{"formula": "Li2Ti2CoRhSi2", "sg": "P-4m2, tetragonal", "xc": "HSE06", "calculated VBM–CBM gap [eV]": 1.62}
{"formula": "Bi3Mn2Sb3O14", "sg": "R-3m, rhombohedral", "xc": "r²SCAN+U", "calculated smallest direct gap [eV]": 2.04, "calculated energy gap including spin-orbit interaction [eV]": 1.47}